First-principles data

- vanadium sulfide V7S8 in P-1: r2SCAN mean on-site force constant Φii of V 143 N/m, mean on-site force constant Φii of S 157 N/m
- La2TeI2 in R-3m: r2SCAN+rVV10 mean on-site force constant Φii of La 91 N/m, mean on-site force constant Φii of Te 130 N/m, mean on-site force constant Φii of I 48 N/m
- alpha-Mg2V2O7: r2SCAN mean on-site force constant Φii of Mg 152 N/m, mean on-site force constant Φii of V 787 N/m, mean on-site force constant Φii of O 263 N/m
- yttrium gallium oxide Y4Ga2O9 in P2_1/c: r2SCAN mean on-site force constant Φii of Y 220 N/m, mean on-site force constant Φii of Ga 399 N/m, mean on-site force constant Φii of O 202 N/m
- thallium indium sulfide TlInS2 in R-3m: r2SCAN mean on-site force constant Φii of Tl 24 N/m, mean on-site force constant Φii of In 105 N/m, mean on-site force constant Φii of S 86 N/m
- CaP2N4 in Cc: r2SCAN mean on-site force constant Φii of Ca 110 N/m, mean on-site force constant Φii of P 760 N/m, mean on-site force constant Φii of N 421 N/m
- ringwoodite (Mg2SiO4): r2SCAN mean on-site force constant Φii of Mg 209 N/m, mean on-site force constant Φii of Si 645 N/m, mean on-site force constant Φii of O 291 N/m
- LaAu intermetallic in Cmcm: r2SCAN mean on-site force constant Φii of La 72 N/m, mean on-site force constant Φii of Au 56 N/m
- magnesium iron ruthenium oxide Mg2FeRuO6 in R3: r2SCAN+U mean on-site force constant Φii of Mg 171 N/m, mean on-site force constant Φii of Fe 235 N/m, mean on-site force constant Φii of Ru 561 N/m, mean on-site force constant Φii of O 214 N/m
- ordered Rb0.5Na3.5CoO3 in C2/m: r2SCAN+U mean on-site force constant Φii of Rb 29 N/m, mean on-site force constant Φii of Na 68 N/m, mean on-site force constant Φii of Co 225 N/m, mean on-site force constant Φii of O 140 N/m
- barium zirconium fluoride BaZrF6 in P2_1/c: r2SCAN mean on-site force constant Φii of Ba 89 N/m, mean on-site force constant Φii of Zr 469 N/m, mean on-site force constant Φii of F 118 N/m
- magnesium manganese oxide Mg8Mn3O11 in R-3m: r2SCAN+U mean on-site force constant Φii of Mg 180 N/m, mean on-site force constant Φii of Mn 149 N/m, mean on-site force constant Φii of O 177 N/m
- Bi4Te3S3 in R3m: r2SCAN+rVV10 mean on-site force constant Φii of Bi 86 N/m, mean on-site force constant Φii of Te 86 N/m, mean on-site force constant Φii of S 59 N/m
- CsGdP4O12 in P2_1/c: r2SCAN mean on-site force constant Φii of Cs 39 N/m, mean on-site force constant Φii of Gd 218 N/m, mean on-site force constant Φii of P 1025 N/m, mean on-site force constant Φii of O 384 N/m
- MgBr2·2H2O in C2/m: r2SCAN+rVV10 mean on-site force constant Φii of Mg 121 N/m, mean on-site force constant Φii of O 584 N/m, mean on-site force constant Φii of H 268 N/m, mean on-site force constant Φii of Br 57 N/m
- Na5AgGe2S7 in C2/c: r2SCAN mean on-site force constant Φii of Na 29 N/m, mean on-site force constant Φii of Ag 35 N/m, mean on-site force constant Φii of Ge 268 N/m, mean on-site force constant Φii of S 118 N/m